Simulation summary

| Crystal | Symmetry | Theory | Calculated E_gap [eV] |
|---|---|---|---|
| Ba2RuNbO6 | Fm-3m, no. 225 | PBEsol | 0.00 |